{"formula": "Mn2AlB2 MAB phase", "sg": "Cmmm, orthorhombic", "xc": "PBEsol+SOC", "remark": "other calculations of this phase find no net moment", "total moment μ_tot [μB per formula unit]": 0.68}
{"formula": "CrNi2Rh", "sg": "P4/mmm", "xc": "LDA", "magnetic moment per formula unit [μB]": 1.42}
{"formula": "FePO4", "sg": "Pc, monoclinic", "xc": "r2SCAN+U", "total moment μ_tot [μB per formula unit]": 0.00}
{"formula": "Sr15CaY8Ta8O48", "sg": "I-4, tetragonal", "xc": "r²SCAN", "total magnetic moment per formula unit [μB]": 0.00}
{"formula": "sodium zinc tin antimonide NaZnSnSb", "sg": "P2_12_12_1, orthorhombic", "xc": "r2SCANh", "net moment [μB/formula unit]": 0.00}
{"formula": "cobalt vanadium sulfide CoV2S6", "sg": "C2/m, monoclinic", "xc": "rVV10", "remark": "other calculations of this phase find no net moment", "total spin moment [μB/formula unit]": 0.99}
{"formula": "intermetallic MoCo4Cu", "sg": "I422, tetragonal", "xc": "WC", "remark": "another spin order may be lower", "net magnetic moment [μB/formula unit]": 3.06}
{"formula": "copper oxide Cu4O3", "sg": "I4_1/amd, tetragonal", "xc": "r2SCAN+rVV10", "net moment per formula unit [μB]": 0.00}
{"formula": "calcium cobalt oxide CaCoO3", "sg": "P2_1/c, monoclinic", "xc": "r2SCAN+U", "total spin moment [μB per formula unit]": 3.0}
{"formula": "layered Li2Ti3O7", "xc": "r²SCAN", "total magnetic moment [μB/formula unit]": 0.00}
{"formula": "Sc3CO2", "sg": "Immm", "xc": "r²SCAN", "net magnetic moment [μB per formula unit]": 0.00}
{"formula": "intermetallic MnFeCoNi5", "sg": "Amm2, orthorhombic", "xc": "v2-sregTM", "remark": "another spin order may be lower", "total magnetic moment [μB/formula unit]": 10.87}
{"formula": "VO(SO4)·H2O", "sg": "P2_12_12_1, orthorhombic", "xc": "r2SCAN+U", "net moment [μB/formula unit]": 1.0}
{"formula": "manganese hafnium oxide MnHfO3", "sg": "Pna2_1, orthorhombic", "xc": "r2SCAN+U", "magnetic moment [μB/formula unit]": 0.00}
{"formula": "LiBH4", "sg": "F-43m", "xc": "PBE", "magnetic moment [μB per formula unit]": 0.00}
{"formula": "intermetallic TiVZn", "sg": "P2_1/m, monoclinic", "xc": "r²SCAN", "magnetic moment [μB/formula unit]": 0.00}